Calculated properties

Within r²SCAN, Ag$_{4}$Au$_{4}$Ge in I4/mmm is found to have an average interband ε₂ between 800 and 2500 nm of 48. YRhGe3 in I4mm was studied in r²SCAN, where its average interband ε₂ between 800 and 2500 nm equals 29. Within r²SCAN, Ba$_{4}$Pt$_{3}$Ag in Pmm2 is found to have an average interband ε₂ between 800 and 2500 nm of 9.9. Within r2SCAN+rVV10, Y8GeBi3Te4 in R-3m is found to have an average interband ε₂ between 800 and 2500 nm of 2.2. ScPd$_{6}$Tl in P4/mmm was studied in r²SCAN, where its average interband ε₂ between 800 and 2500 nm equals 34. Within r²SCAN, Hf$_{2}$Zn$_{3}$In in Fmmm is found to have an average interband ε₂ between 800 and 2500 nm of 26. Within r²SCAN, Sc$_{2}$MoGa$_{5}$ in I4mm is found to have an average interband ε₂ between 800 and 2500 nm of 33. Within r²SCAN, LaMgZnIn$_{2}$ in I-4m2 is found to have an average interband ε₂ between 800 and 2500 nm of 36.